Computed values

Sr₃PbS₄ (strontium lead sulfide) (space group #123) / evGW0@r²SCAN / computed band gap 2.2 eV
PbMg₂₈Cd₂ZnO₃₂ (space group #139) / r²SCANh / computed band gap 3.4 eV
ZnCoRhO₄ (zinc cobalt rhodium oxide) (space group #74) / r²SCAN+U / computed band gap 1.1 eV
LiBa2CuO4 (space group P4/mmm) / HSEsol / computed band gap 2.0 eV
C13H14O3S2 (space group P21) / HSE06 / computed band gap 4.3 eV
CuAgAl₂Te₄ (copper silver aluminum telluride) (space group #82) / HSE06 / computed band gap 2.1 eV
Zn3CdSSe2Te (space group Pm) / HSE06 / computed band gap 1.5 eV
CuMg₁₄AlO₁₆ (copper magnesium aluminum oxide) (space group #123) / HSE06 / computed band gap 2.4 eV